First-principles data

At the HSE level, Ba4Zn3CdSn4 (Imm2) shows a unit-cell volume (24 atoms) of 783.9 Å³.
At the r²SCAN level, YCd3 (Cmcm) shows a unit-cell volume of 373.4 Å³, a number of atoms in the cell of 16 and a volume per atom of 23.34 Å³.
At the r²SCAN level, Ag$_5$AuCu$_2$ (I4/mmm) shows a unit-cell volume (Z = 2) of 254.8 Å³ and a volume per atom of 15.92 Å³.
At the GGA-PBEsol level, Ag2CdSiSe3Te (Cm) shows a unit-cell volume of 419.5 Å³ and a number of formula units Z of 2.
At the r2SCAN+U level, Li2V3O7 (C2/m) shows a unit-cell volume (Z = 2) of 239.5 Å³.
According to r²SCAN, IrCo$_3$Si$_4$ (R3) has a unit-cell volume (hexagonal axes, Z = 3) of 271.7 Å³.
At the PET-OMAD-S (machine-learned potential) level, TiNbC$_2$ (R$\bar{3}$m) shows a unit-cell volume (hexagonal axes, Z = 3) of 125.4 Å³.
According to HSE, Mo$_2$W$_6$Cr (Immm) has a unit-cell volume of 274.8 Å³ and a number of atoms in the cell of 18.
At the CAM-B3LYP+SOC level, Pb$_4$Sn$_2$Se$_5$Te (P3m1) (remark: doubtful: it relaxed to a cell whose proportions differ from the given one's by over 8%) shows a unit-cell volume of 393.8 Å³ and a number of formula units Z of 1.
According to r²SCAN, Na$_2$RuOsO$_6$ (P2$_1$/c) has a unit-cell volume of 214.0 Å³ and a number of atoms in the cell of 20.
According to vdW-DF2, Ag$_2$Bi$_2$O$_2$SSe (P4mm) has a unit-cell volume (8 atoms) of 166.7 Å³ and a volume per atom of 20.83 Å³.
According to r²SCAN, Sr2MgAu (Amm2) has a unit-cell volume of 269.9 Å³ and a number of atoms in the cell of 8.
According to r²SCAN, Co$_3$Se$_8$ (R$\bar{3}$) has a unit-cell volume (hexagonal axes) of 598.6 Å³ and a number of formula units Z of 3.
According to PET-OMat-S (machine-learned potential), WCrN2 (P3m1) has a unit-cell volume (Z = 2) of 74.97 Å³.
According to r²SCAN, K$_2$AgPdF$_6$ (I4/m) has a unit-cell volume of 312.6 Å³ and a number of formula units Z of 2.
According to MACE-MPA-0 (machine-learned potential), GaIn$_3$N$_4$ (Pmm2) has a unit-cell volume (8 atoms) of 114.6 Å³ and a volume per atom of 14.33 Å³.
At the r²SCAN level, Mn$_5$Rh$_4$Au$_4$Sn (Cmmm) shows a unit-cell volume (28 atoms) of 436.2 Å³.
According to r²SCAN, K2SiO3 (Cmcm) has a unit-cell volume of 396.2 Å³ and a number of atoms in the cell of 24.
According to r²SCAN, TmPtScO$_5$ (Cm) has a unit-cell volume of 1532 Å³, a number of formula units Z of 16 and a volume per atom of 11.97 Å³.
At the GGA-PBEsol level, TaW7 (P4/mmm) shows a unit-cell volume of 127.3 Å³ and a number of formula units Z of 1.
According to GGA-PBEsol, Ni$_2$In$_3$Sb (Fmm2) has a unit-cell volume (24 atoms) of 435.6 Å³ and a volume per atom of 18.15 Å³.
At the WC level, ScPdCuGe$_2$ (I$\bar{4}$m2) shows a unit-cell volume of 163.8 Å³ and a number of formula units Z of 2.
According to r²SCAN, SrCdOS (P6$_3$mc) has a unit-cell volume (Z = 2) of 172.7 Å³.
According to r²SCAN, La3Pd2Ga2 (Pbcm) has a unit-cell volume (Z = 4) of 675.4 Å³.
At the GGA-PBE level, Li$_2$BaTe$_2$ (I4/mmm) shows a unit-cell volume (10 atoms) of 287.5 Å³.
At the OFR2 level, Cr3Bi2 (R-3m) shows a unit-cell volume (hexagonal axes) of 541.6 Å³, a number of formula units Z of 6 and a volume per atom of 18.05 Å³.
According to GGA-PBEsol, delta′-dititanium nitride has a unit-cell volume (12 atoms) of 147.9 Å³.
At the GGA-PBEsol level, Ta$_2$O$_5$ (tantalum pentoxide) (Pbam) shows a unit-cell volume of 243.6 Å³ and a number of atoms in the cell of 14.
According to r²SCAN, GeTiO$_4$ (F$\bar{4}$3m) has a unit-cell volume of 550.8 Å³ and a number of formula units Z of 4.
According to GGA-PBEsol, W$_5$Cu (C2/m) has a unit-cell volume of 183.5 Å³ and a number of formula units Z of 2.
According to PBE+U, tetragonal strontium molybdate has a unit-cell volume (Z = 4) of 364.1 Å³.
According to GGA-PBEsol, MnRh$_2$Al$_3$ (P4/mmm) has a unit-cell volume of 77.20 Å³ and a number of formula units Z of 1.